At the PBE+U level, Eu3Pd13B2 (space group P6/mmm) (remark: another spin order may be lower) shows a total spin moment per formula unit of 20.7 μB. According to r²SCAN, Ba2HfO4 (space group I4/mmm) has a total spin moment per formula unit of 0.00 μB. According to r²SCAN, Ni2Pr2Li (space group Immm) (remark: 4f moments left out) has a total spin moment per formula unit of 0.00 μB. According to r2SCAN+rVV10, Hf3Se2 (space group P63/mmc) has a total spin moment per formula unit of 0.00 μB. According to r2SCAN+rVV10, In4CdSb4Se (space group R3m) has a total spin moment per formula unit of 0.00 μB. At the LDA level, L10 GaMn (space group P4/mmm) (remark: other calculations of this phase find no net moment) shows a total spin moment per formula unit of 2.52 μB. At the HSE06 level, Ti5ScZn3Li3O16 (space group P21) shows a total spin moment per formula unit of 0.00 μB. At the r2SCAN+rVV10 level, BaTl2Sb2 (space group P-6m2) shows a total spin moment per formula unit of 0.00 μB.